Calculated properties

* C12H15BrN2O2 in P21/m, No. 11: r2SCAN+rVV10 elastic constant (C46) -0.4 GPa
* Na1 O12 P3 Sn2 in R-3, No. 148: r2SCAN elastic constant (C11) 114 GPa, elastic constant (C12) -0.2 GPa, elastic constant (C13) 59.8 GPa, elastic constant (C33) 135 GPa, elastic constant (C44) 59.8 GPa, elastic constant (C14) -7.4 GPa
* Al3 Ga2 Sr3 in P63/mmc, No. 194: r2SCAN elastic constant (C11) 91.2 GPa, elastic constant (C12) 20.3 GPa, elastic constant (C13) 25.3 GPa, elastic constant (C33) 84.2 GPa, elastic constant (C44) 29.6 GPa
* Al3 Ga3 Zr2 in Pmmm, No. 47: r2SCAN elastic constant (C44) 51.0 GPa, elastic constant (C55) 55.6 GPa, elastic constant (C66) 65.0 GPa